With DFT (r2SCAN), we obtain for Hf6TiIn (space group P4/mmm) an absorptive part of the interband relative permittivity at 3 eV of 12 and an absorptive part of the interband relative permittivity at 5 eV of 8.9.
Calculations on Sr2OTe (space group Cmcm) with GAM yield a volume of 30 Å3/atom.
With hybrid DFT (HSE06), we obtain for the Si-Si pair (Si(C)–Si(C)) in diamond (C) a binding energy (energy released on pairing) for Si(C)× + Si(C)× + h⁺ -> (Si(C)-Si(C))• of -2.60 eV, a binding energy (energy released on pairing) for Si(C)× + Si(C)× -> (Si(C)-Si(C))× of -2.95 eV and a binding energy (energy released on pairing) for Si(C)× + Si(C)× + 2 e⁻ -> (Si(C)-Si(C))′′ of -2.63 eV.
With hybrid DFT (HSE06), we obtain for the H interstitial (H(i)) in kyanite-type Al2GeO5 (space group P-1) a (+/-) level relative to the valence band maximum of 4.51 eV and a (+/-) level's depth below the conduction band minimum of 1.53 eV.
Calculations on Mg on Ge's site in GeO (space group Pca21) (in the growth that favours it most) with r2SCAN+rVV10 with HSE06 band edges yield a formation energy E_f of the defect with charge 0 for a Fermi level at the top of the valence band of 1.32 eV, a formation energy E_f of the defect with charge -1 for a Fermi level at the top of the valence band of 3.20 eV and a formation energy E_f of the defect with charge -2 for a Fermi level at the top of the valence band of 5.10 eV.
Calculations on TlFe2S3 (space group P21/m) with DFT (r2SCAN) yield a 6s-projected electron count per Tl site in the occupied bands of 2.0, a DOS-weighted average of E − E_VBM over occupied Tl 6s states of -4.55 eV, a 6p-projected electron count per Tl site in the occupied bands of 0.8, a 3d-projected electron count per Fe site in the occupied bands of 6.4, a DOS-weighted average of E − E_VBM over occupied Fe 3d states of -3.20 eV and a 3p-projected electron count per S site in the occupied bands of 4.7.
With DFT (r2SCAN), we obtain for MgIrPdZn (space group Pmmm) (remark: metallic, and in good metals electrons carry most of the heat) a bulk modulus divided by modulus of rigidity of 2.19, a vl of 4.81 km/s, a shear sound velocity of 2.56 km/s, a mean sound velocity vm of 2.86 km/s, a θD of 352 K and a κph,min of 0.94 W m⁻¹ K⁻¹.
With DFT (r2SCAN), we obtain for Pt2RhSb (space group Cmmm) a distance between nearest platinum atoms of 2.70 Å and a Rh–Sb nearest-neighbor distance of 2.70 Å.
Calculations on CsRuHBr6 (space group P-1) with r2SCAN+rVV10 yield an energy above the hull (EAH) of 51 meV atom⁻¹, a cohesive energy Ec of 2.79 eV/atom and a density ρ of 4.42 g/cm³.
With optB88-vdW, we obtain for ZrTi4VN6 (space group P3m1) (remark: doubtful: it includes the strain energy of another functional's geometry) a formation energy per atom of -1.8 eV/atom.
Calculations on a-Si21.2Na10.4Al8.4O60.1 with r2SCAN with HSE06's shift (remark: a learned potential made the glass) yield a computed Tauc gap of 6.262 eV and an index of refraction at 633 nm of 1.495.
With DFT (r2SCAN), we obtain for the ordered CsSe0.5S0.5(110) surface (space group Imm2) a surface energy σ of 0.2 J/m2.